Calculated properties

trigonal Ba<sub>3</sub>ScZr<sub>2</sub>O<sub>9</sub> (space group P-3m1) by HSE06 → sizes of the largest moments within atomic spheres (O) 0.15 μB
orthorhombic NiCo<sub>3</sub>O<sub>8</sub> (space group Cmc2<sub>1</sub>) by HSE06 → sizes of the largest moments within atomic spheres (Co) 0.98 μB, sizes of the largest moments within atomic spheres (Ni) 0.23 μB, sizes of the largest moments within atomic spheres (O) 0.14 μB